Simulation summary

1. TiSnS₄ (Imma): PBE unit-cell volume 539.0 Å³, number of atoms in the cell 24
2. NiO₂ (nickel(IV) oxide) (R-3m): PBE+D3(BJ) cell volume (hexagonal axes, Z = 3) 98.65 Å³
3. KNaBaSrIr₆Ge₆ (P4mm): r2SCAN conventional cell volume 336.8 Å³, number of atoms in the cell 16
4. NaMnO2 (Cmc21): r2SCAN+U+rVV10 volume of the unit cell (Z = 4) 172.0 Å³
5. Li₂Si₄O₉ (lithium tetrasilicate) (P2₁/c): r2SCAN unit-cell volume 365.4 Å³, number of formula units Z 2
6. Bi3Sb2S (P-3m1): PET-MAD-S 1.6 (machine-learned potential) cell volume V 177.9 Å³, number of formula units Z 1, volume per atom 29.65 Å³
7. Mn₄FePt₅ (P4/m): r2SCAN cell volume 146.2 Å³, number of atoms in the cell 10
8. BiTaO₄ (bismuth orthotantalate) (Pbcn): r2SCAN+rVV10 cell volume V 337.7 Å³, number of formula units Z 4
9. Fe₈VO₃(PO₄)(P₂O₇)₃ (P1): r2SCAN+U unit-cell volume 502.0 Å³, number of atoms in the cell 44, volume per atom 11.41 Å³
10. WC-type zirconium monotelluride: PBEsol unit-cell volume (2 atoms) 46.66 Å³
11. CaNiZnSi₂ (I-4m2): PBEsol cell volume V (10 atoms) 158.3 Å³
12. Ag₄TeSe₂ (C2/m): r2SCAN unit cell volume 345.5 Å³, number of atoms in the cell 14, volume per atom 24.68 Å³
13. Bi2SnS4 (Pnma): r2SCAN volume of the conventional unit cell (Z = 4) 700.6 Å³, volume per atom 25.02 Å³
14. LuMnCo (Imma): SevenNet-0 (machine-learned potential) (remark: not the ground state) unit-cell volume 181.2 Å³, number of atoms in the cell 12, volume per atom 15.10 Å³
15. In₄AlN₅ (I-4): r2SCAN cell volume 287.8 Å³, number of atoms in the cell 20, volume per atom 14.39 Å³
16. beta-moly disilicide (P6₂22): HSE06 volume of the unit cell 118.5 Å³, number of formula units Z 3